Calculated properties

When rhombohedral KLaTe2 (space group R-3m, no. 166) is calculated with PET-OMAD-S (machine-learned potential), the orientation-averaged linear thermal expansion coefficient α_L(300 K) is 13.44 10⁻⁶/K, the overall Grueneisen parameter (T = 300 K) is 0.928, the heat capacity at room temperature under constant pressure is 99.32 J/(mol K) and the entropy at 298.15 K is 198.24 J/(mol K).

When WMo3 (space group Cmcm) is calculated with r²SCAN, the E_hull is 3 meV/atom, the cohesive energy E_c is 6.22 eV per atom, the density of states at the Fermi level is 0.49 per eV per atom, the Sommerfeld constant without mass enhancement is 4.64 mJ/(mol K²), the density ρ is 12.46 g/cm³ and the formation energy E_f calculated with spin–orbit coupling (SOC) is 0.005 eV per atom.

When tetragonal BBaGa2Ir2 (space group P4/mmm, no. 123) is calculated with r²SCAN, the E_hull is 82 meV/atom, the cohesive energy E_c is 5.22 eV per atom, the density of states at the Fermi level is 0.41 per eV per atom, the Sommerfeld constant without mass enhancement is 5.82 mJ/(mol K²), the density ρ is 10.16 g/cm³ and the formation energy E_f calculated with spin–orbit coupling (SOC) is -0.513 eV per atom.

We ran r²SCAN on monoclinic HfN4ScY2 (space group P2/m, no. 10) and found that its E_hull is 20 meV/atom, its cohesive energy E_c is 6.75 eV per atom, its density of states at the Fermi level is 0.14 per eV per atom, its Sommerfeld constant without mass enhancement is 2.72 mJ/(mol K²), its density ρ is 7.36 g/cm³ and its formation energy E_f calculated with spin–orbit coupling (SOC) is -2.028 eV per atom.

We ran PET-OMAD-S (machine-learned potential) on ZrPdSn (space group F-43m) and found that its lowest optical phonon frequency at Γ (imaginary shown as negative) is 172.5 cm^-1, its orientation-averaged linear thermal expansion coefficient α_L(300 K) is 9.150 10⁻⁶/K, its overall Grueneisen parameter (T = 300 K) is 1.785, its heat capacity at room temperature under constant pressure is 72.51 J/(mol K) and its entropy at 298.15 K is 105.93 J/(mol K).

When orthorhombic NRuSc (space group Pmma, no. 51) is calculated with a learned potential, harmonic, at constant volume, without any electrons' part, on a structure that the potential relaxed and DFT didn't, the constant-volume heat capacity C_V at 298 K (MLIP, harmonic approximation) is 60.0 J/(mol K).

We ran r²SCAN on amorphous Ca70Zr20Mg10 (at.%) (remark: a learned potential made the glass; the alloy has partly unmixed) and found that its vibrational entropy (300 K) is 4.99 k_B per atom and its zero-point energy is 22.6 meV/atom.

We ran PBEsol+DMFT on hexagonal B2CaRu3 (space group P6/mmm, no. 191) (on the lattice of CaCo3B2) and found that its Sommerfeld coefficient γ is 11.676 mJ/(mol K²).